Computed values

compound; symmetry; case; functional; remark; result
ordered GaAs0.875P0.125; F-43m; carbon dopant on a phosphorus site (C_P); HSE06 hybrid DFT; -; "acceptor level (0/1−) above Ev 0.03 eV; acceptor level (0/1−) below Ec 1.46 eV"
Cu16Cd8Sn7ReTe16S16; Fmm2; -; r²SCAN+rVV10; -; "G-modulus 21 GPa; Young's modulus of elasticity 57 GPa"
ordered In0.25Ga0.75As(210); P-43m; As-terminated, with 2 Ga beneath, from the bulk band edges; r²SCAN+rVV10; -; surface electron affinity (EA) 4.26 eV
RbAlSiO4; I-4; -; DFT (PBEsol); -; electron band mass 0.48 m0
Ti3C2N; Immm; -; r2SCAN meta-GGA; -; "imaginary part of the dielectric constant due to interband transitions at 0.5 eV 18; imaginary part of the dielectric constant due to interband transitions at 0.75 eV 10; imaginary part of the dielectric constant due to interband transitions at 1 eV 7.8; imaginary part of the dielectric constant due to interband transitions at 1.25 eV 7.0; imaginary part of the dielectric constant due to interband transitions at 1.5 eV 7.2; imaginary part of the dielectric constant due to interband transitions at 2 eV 8.8"
Nd0.7Hf0.3O1.65/GaN stack; -; -; dielectric-dependent PBE0; "a learned potential made the glass; 4f levels left out"; theoretical insulator band gap 5.420 eV
H6AlO4I; C2/c; tin dopant on an aluminum site (Sn_Al), 1 of 4 replaced; DFT-LDA; -; "total spin moment per cell 1 μB; max. atomic spin moment ms 0.640 μB"
Sr2Rh4GaGe3 (strontium rhodium gallium germanide); P-4m2; -; r2SCAN meta-GGA; -; "L* 78; a* (CIELAB colour) 3; b* value 1; CIELAB chroma C* 3"
2H-molybdenum(IV) sulfide; P6_3/mmc; lithium dopant on a molybdenum site (Li_Mo); the study of a defect in HSE06 (in r²SCAN+rVV10's lattice); -; "EA − E_VBM of the defect (HSE06) 0.25 eV; deepest defect level from the nearest band edge (HSE06) 0.44 eV"
AuSbS2; P-1; -; r2SCAN meta-GGA; -; "mean high-frequency relative permittivity 7.713; isotropically averaged refractive index n(λ → ∞) 2.777"
Mn4Pd15Au intermetallic; P4/mmm; -; r2SCAN meta-GGA; -; magnitude of the spin contribution to the manganese magnetic moment in the presence of SOC 4.18 μB
cubic ThN (100)/rhombohedral Sb2Te3 (0001) junction; -; -; r²SCAN+rVV10; -; "closest atomic contact across the interface 2.57 Å; dipole potential step across the interface -1.88 eV"
AgAlBrCl3; P1; -; r2SCAN meta-GGA; -; r2SCAN gap without SOC 3.96 eV
C10H12O14Y2; P-1; -; r²SCAN+rVV10; -; "distance between the nearest hydrogen and oxygen atoms 0.98 Å; distance between the nearest hydrogen and carbon atoms 1.09 Å; distance between the nearest carbon and oxygen atoms 1.25 Å; distance between the nearest yttrium and oxygen atoms 2.22 Å"
LuHfF7 (lutetium hafnium fluoride); P2_1; -; r2SCAN meta-GGA; -; "E_above_hull 14 meV per atom; cohesive energy (E_coh) 6.08 eV per atom; density 6.04 g cm⁻³; formation energy with SOC -4.200 eV per atom"
Cd2Hg3S5; R3m; -1.2% uniaxial strain along [1-100]; HSE06 hybrid DFT; -; volume per atom 25.8 A^3/atom